formula & symmetry & functional & result \\
\hline
CIn4Cl6O & R3m & rVV10 & cell volume (hexagonal axes, Z = 3) 1088 Å³ \\
CdBe$_{2}$S$_{3}$ (cadmium beryllium sulfide) & Fdd2 & r²SCAN+rVV10 & cell volume 1666 Å³; number of formula units Z 16 \\
V-Cr-Al compound V$_{2}$Cr$_{2}$Al$_{5}$ & Immm & PBEsol & cell volume 248.0 Å³; number of formula units Z 2 \\
Sn-Cu compound SnCu & R$\bar{3}$m & PET-OMat-S (machine-learned potential) & cell volume (hexagonal axes, Z = 3) 114.8 Å³ \\
SnBiAs$_{2}$ (tin bismuth arsenide) & R3m & BEEF-vdW & cell volume (hexagonal axes, Z = 3) 351.0 Å³ \\
Ti$_{2}$SnN (titanium tin nitride) & P6$_{3}$/mmc & r2SCAN & cell volume (Z = 2) 115.9 Å³ \\
Bi$_{2}$CoMnO$_{6}$ (bismuth cobalt manganese oxide) & R3 & r²SCAN+U & cell volume (hexagonal axes, 30 atoms) 361.2 Å³ \\
Y-Ga compound YGa$_{2}$ & P6/mmm & PBEsol & cell volume (Z = 1) 60.63 Å³; volume per atom 20.21 Å³ \\
Li$_{2}$AlGaSe$_{4}$ (lithium aluminum gallium selenide) & C2 & HSE06 & cell volume (16 atoms) 372.4 Å³; volume per atom 23.28 Å³ \\
CsCl-type RuSc & - & MACE-MPA-0 (a learned potential that was trained on PBE), at its own relaxed structure and not DFT's & cell volume 33.26 Å³; number of atoms in the cell 2; volume per atom 16.63 Å³ \\
Hf3Zr2SSe9 & P3m1 & r²SCAN+rVV10+SOC & cell volume 375.9 Å³; number of formula units Z 1; volume per atom 25.06 Å³ \\
K$_{2}$HSI & P2$_{1}$/m & TM & cell volume (10 atoms) 302.0 Å³; volume per atom 30.20 Å³ \\